Simulation summary

cubic ordered Ba0.875Ca0.125 (space group Fm-3m, #225) was studied in r²SCAN, where its ⟨V_Bader⟩(Ba) equals 60.5 Å3 and its ⟨V_Bader⟩(Ca) equals 86.3 Å3.